tetragonal Ta2Be2Ge (space group P4/mbm) by r²SCAN => unit cell volume 129.5 Å³, number of formula units Z 2
orthorhombic Na2Ag2SnS4 (space group Ibam) by r2SCAN+rVV10 => unit cell volume (Z = 4) 828.0 Å³
orthorhombic EuZnGeS4 (space group Fddd) by r2SCAN+D3 => cell volume V 4988 Å³, number of formula units Z 32
orthorhombic In3Ga2As3Sb2 (space group Imm2) by TM => conventional cell volume 562.8 Å³, number of formula units Z 2
orthorhombic LaLuTe3 (space group Pnma) by r2SCAN+rVV10 => cell volume V 1313 Å³, number of atoms in the cell 40
hexagonal HgGa5 (space group P-6m2) by revTPSS => unit cell volume 112.0 Å³, number of atoms in the cell 6
cubic MgIrSb (space group F-43m) by r²SCAN => cell volume (Z = 4) 240.4 Å³
tetragonal ZrGeMoO6 (space group P42nm) by r2SCAN+U => cell volume 201.8 Å³, number of atoms in the cell 18
laurite (RuS2) by PBE => volume of the unit cell 180.0 Å³, number of atoms in the cell 12
monoclinic La3ThPSe5 (space group P21/m) by r2SCAN+rVV10 => cell volume V 545.2 Å³, number of atoms in the cell 20, volume per atom 27.26 Å³
orthorhombic MgZn2Se2Te (space group Cmc21) by LDA => unit cell volume 593.7 Å³, number of formula units Z 4, volume per atom 24.74 Å³
Cu2ZnSnSeSTe2 (space group Cm) by PBEsol => volume of the conventional unit cell (Z = 2) 390.1 Å³
SnSi5C6 (space group R3) by MACE-MPA-0 (machine-learned potential) => cell volume (hexagonal axes) 411.4 Å³, number of formula units Z 3, volume per atom 11.43 Å³
trigonal LiYTe2 (space group P-3m1) by AM05 => unit cell volume 110.7 Å³, number of atoms in the cell 4, volume per atom 27.67 Å³
monoclinic Fe2Pt2O7 (space group P21/c) by r2SCAN+U => unit cell volume 471.7 Å³, number of atoms in the cell 44
rhombohedral Zr3TiO8 (space group R-3m) by SevenNet-0 (machine-learned potential) => unit cell volume (hexagonal axes, 36 atoms) 392.5 Å³
orthorhombic LuB2C (space group Pbam) by PBEsol => unit-cell volume 157.7 Å³, number of formula units Z 4
hexagonal Zr5Sn3P (space group P63/mcm) by r²SCAN => unit cell volume 381.2 Å³, number of formula units Z 2
BN (space group F-43m) by PBEsol => conventional cell volume (Z = 4) 46.88 Å³, volume per atom 5.860 Å³
cubic Li3NbS4 (space group I-43m) by r²SCAN => volume of the conventional unit cell 1100 Å³, number of formula units Z 8
monoclinic In2AlPSb2 (space group C2/m) by PET-MAD-S 1.6 (machine-learned potential) => volume of the conventional unit cell 622.0 Å³, number of formula units Z 4
monoclinic Sr2TbRuO6 (space group P21/c) by r²SCAN => unit cell volume 275.8 Å³, number of atoms in the cell 20
monoclinic SnO2 (space group P21) by r²SCAN => volume of the unit cell 264.2 Å³, number of formula units Z 4, volume per atom 22.02 Å³
rhombohedral Sr2PCl (space group R-3m) by r²SCAN => conventional cell volume (hexagonal axes) 361.1 Å³, number of formula units Z 3